crystal  space group  method  minimum pitch between two waveguides at 532 nm [nm]
O1 Sr1 Te1 Zn1  #63  MPB, on r2SCAN with the gap of HSE06  536